DFT results

Task: estimate the r2SCAN result for OsSrF8 (P-42m).
Answer: unit-cell volume (Z = 1) 125.9 Å³